Calculated properties

Cs₃As (cesium arsenide) (space group P6₃cm, hexagonal) | rVV10 | unit cell volume (Z = 6) 1139 Å³
LiAgS (space group P4₂/mmc, tetragonal) | DFT (PBEsol) | conventional cell volume 104.2 Å³ | number of formula units Z 2
CdGaAlTe₄ (space group I-4, tetragonal) | r2SCAN+rVV10 | volume of the conventional unit cell (14 atoms) 448.7 Å³ | volume per atom 32.05 Å³
KMo₂Br₁₁ (space group P-1, triclinic) | r2SCAN+U+rVV10 | cell volume 824.3 Å³ | number of atoms in the cell 28 | volume per atom 29.44 Å³
ScRhSn (space group Pnma, orthorhombic) | MACE-MPA-0 (machine-learned potential) | unit cell volume 236.7 Å³ | number of formula units Z 4 | volume per atom 19.72 Å³
CdHg₂SSe₂ (space group Cmc2₁, orthorhombic) | DFT (PBEsol) | conventional cell volume (Z = 4) 661.4 Å³
BaAuNiAs2 (space group I-4m2) | DFT (r2SCAN) | volume of the unit cell (Z = 2) 219.4 Å³
CuBeAs (space group F-43m) | HSEsol | unit cell volume 168.0 Å³ | number of formula units Z 4 | volume per atom 14.00 Å³
YAuSnTe₃ (space group Pnma, orthorhombic) | r2SCAN+rVV10 | unit cell volume (24 atoms) 707.8 Å³
RuNiSi₂ (space group Pmn2₁, orthorhombic) | MACE-MPA-0 (machine-learned potential) | cell volume V 104.5 Å³ | number of atoms in the cell 8 | volume per atom 13.06 Å³
Hf₆Ga₂C (space group P4/mmm, tetragonal) | r2SCAN-L | unit-cell volume (9 atoms) 167.5 Å³ | volume per atom 18.61 Å³
FeCo₂ (space group I4/mmm, tetragonal) | CHGNet 0.3.0 (machine-learned potential) (remark: doubtful: it relaxed to a cell whose proportions differ from the given one's by over 8%) | unit cell volume (Z = 2) 66.25 Å³ | volume per atom 11.04 Å³